First-principles data

1. NaLiCuOF2 (space group P1, No. 1): r2SCAN formation energy -2.15 eV/atom
2. Au3Sb (space group Pm-3m, No. 221): r2SCAN formation energy 0.12 eV/atom
3. C6H24F6N2O2Sn (space group C2/m, No. 12): r2SCAN+rVV10 formation energy -0.82 eV/atom
4. Mg11ZnSe12 (space group P3m1, No. 156): r2SCAN+rVV10 formation energy -1.38 eV/atom
5. Ti6Fe5Zn (space group Immm, No. 71): r2SCAN formation energy -0.20 eV/atom
6. Na3MnNp3S8 (space group R-3m, No. 166): r2SCAN formation energy -1.70 eV/atom
7. Na4BaSb2 (space group R-3m, No. 166): r2SCAN formation energy -0.77 eV/atom
8. Ba2CuZn3Sn4 (space group P-4m2, No. 115): r2SCAN formation energy -0.43 eV/atom
9. Cr3WO6 (space group R-3, No. 148): r2SCAN+U formation energy -2.13 eV/atom
10. Ta2Ni2Rh (space group P4/mbm, No. 127): r2SCAN formation energy -0.38 eV/atom
11. LiCeTiO4 (space group P4/nmm): r2SCAN formation energy -3.29 eV/atom
12. NaTl-type LiCd (space group Fd-3m, No. 227): r2SCAN formation energy -0.26 eV/atom
13. NiRh2Al3 (space group P4/mmm, No. 123): r2SCAN formation energy -0.98 eV/atom
14. Cu2GeSb2S6 (space group P-42c): optB86b-vdW formation energy -0.29 eV/atom
15. Be3Sb2 (beryllium antimonide) (space group Ia-3, No. 206), spin polarization neglected: HSE06+D3 formation energy 0.32 eV/atom
16. SrMgAg2In2 (space group P-3m1, No. 164): r2SCAN formation energy -0.33 eV/atom
17. In3NbS6 (space group Cm, No. 8): r2SCAN+rVV10 formation energy -0.77 eV/atom
18. LaRhAl5 (space group P4/mmm, No. 123): SCAN+rVV10 formation energy -0.63 eV/atom
19. Sc2S2Se (space group R-3m): RPA@r2SCAN formation energy -2.07 eV/atom
20. CsSe3S3 (space group P1): r2SCAN+rVV10 formation energy -0.36 eV/atom
21. Sn3TiSSe7 (space group Cm, No. 8): mBEEF (remark: doubtful: it includes the strain energy of another functional's geometry) formation energy -0.51 eV/atom
22. YNiBO4 (space group Pnma, No. 62): r2SCAN+U formation energy -2.77 eV/atom
23. AlTaO4 (aluminum tantalate) (space group Cmc2_1, No. 36): SevenNet-l3i5 (machine-learned potential) formation energy -2.70 eV/atom
24. MgHfN2 (space group I41/amd): r2SCAN formation energy -1.77 eV/atom